We ran r2SCAN meta-GGA on ScCoCuGa [F-43m] and found that its Co–Ga nearest-neighbor distance is 2.64 Å, its Sc–Co nearest-neighbor distance is 2.64 Å and its Sc–Cu nearest-neighbor distance is 2.64 Å. We ran r2SCAN+rVV10 on As2 Cs4 O5 [Cm, no. 8] and found that its As–O nearest-neighbor distance is 1.73 Å and its Cs–O nearest-neighbor distance is 2.90 Å. We ran r2SCAN+rVV10 on NaAg2Br4 [Imma] and found that its Ag–Br nearest-neighbor distance is 2.64 Å and its Na–Br nearest-neighbor distance is 2.81 Å. We ran r2SCAN+rVV10 on Cs3LiU2Se6 [C2/m] and found that its U–Se nearest-neighbor distance is 2.84 Å, its Li–Se nearest-neighbor distance is 2.94 Å and its Cs–Se nearest-neighbor distance is 3.53 Å. We ran r2SCAN meta-GGA on Na1 Pa1 S6 Sc2 [R3, no. 146] and found that its Sc–S nearest-neighbor distance is 2.55 Å, its Pa–S nearest-neighbor distance is 2.64 Å and its Na–S nearest-neighbor distance is 2.78 Å. When Ba2 P2 Pt1 [C2/m, no. 12] is calculated with r2SCAN+rVV10, the P–P nearest-neighbor distance is 2.29 Å, the Pt–P nearest-neighbor distance is 2.38 Å and the Ba–P nearest-neighbor distance is 3.22 Å. When B3 C4 Y4 [P-1, no. 2] is calculated with r2SCAN meta-GGA, the B–C nearest-neighbor distance is 1.46 Å and the Y–C nearest-neighbor distance is 2.28 Å. We ran r2SCAN+U on Tl2U3NpO12 [R-3m] and found that its U–O nearest-neighbor distance is 2.01 Å, its Np–O nearest-neighbor distance is 2.24 Å and its Tl–O nearest-neighbor distance is 2.97 Å.